DFT results

MACE-MPA-0 (machine-learned potential) predicts that monoclinic Cu₂Pd (No. 12) has a lowest optical phonon at the zone centre (negative if imaginary) of 100.3 cm⁻¹.
r2SCAN predicts that HfIr3 (Pm-3m) has a mean Bader basin volume (Hf) of 10.8 Å³ and a mean Bader basin volume (Ir) of 16.8 Å³.
r²SCAN+rVV10 gives Al₂₇.₄Ca₈B₆.₇O₅₄.₉N₂.₉ glass (remark: a learned potential made the glass) a density of 2.88 g/cm³.
r2SCAN gives BaSrHfSnO6 (F-43m) (remark: has imaginary modes) an electronic permittivity of 4.05, a refractive index of 2.01, a birefringence of 0.000, a reflectance below the gap of 0.113, an electronic polarisability of 16.8 Å³ per formula unit and a highest polar longitudinal frequency of 737 cm-1.
r2SCAN gives monoclinic Ga₃Mo₂Ti₄C₃ (No. 15) a states at the Fermi level of 0.33 per eV per atom.
r2SCAN predicts that orthorhombic Cu₃W (No. 25) has a formation energy of 0.4 eV/atom.
r2SCAN gives tetragonal Al₂CuNaSe₄ (No. 121) a distance to the next valence band of 0.00 eV.
PBEsol gives tetragonal Al₂CaS₄ (No. 97) a lattice constant a of 7.114 Å, a lattice constant c of 5.859 Å, a density of 2.490 g/cm³, a mean distance to the nearest neighbour of 2.369 Å, a shortest distance from Ca to its first shell of neighbours of 3.016 Å and a longest distance from Ca to its first shell of neighbours of 3.016 Å.
r2SCAN predicts that Ba2Zn2Ga (C2/m) (remark: metallic, and in good metals electrons carry most of the heat) has a bulk over shear modulus of 2.76, a longitudinal sound speed of 2.65 km/s, a transverse sound speed of 1.31 km/s, a mean sound speed of 1.47 km/s, a Debye temperature of 142 K and a minimum lattice thermal conductivity of 0.31 W/(m K).
r2SCAN gives triclinic UCr₃Na₄O₁₄ (No. 2) an elastic constant (C24) of 6.7 GPa, an elastic constant (C25) of 0.7 GPa, an elastic constant (C26) of -3.0 GPa, an elastic constant (C34) of 7.1 GPa, an elastic constant (C35) of -10.5 GPa and an elastic constant (C36) of -7.3 GPa.
r2SCAN predicts that tetragonal Sn₂ScY₂ (No. 127) has an electrons per atom (filled shells, Sn 5p) of 3.2 and a band centre from the Fermi level (filled shells, Sn 5p) of -2.36 eV.
r²SCAN shifted to the HSE06 gap gives rhombohedral RuBi₂AgO₆ (No. 146) a refractive index at 589 nm (across c) of 3.87 and a refractive index at 589 nm (along c) of 3.09.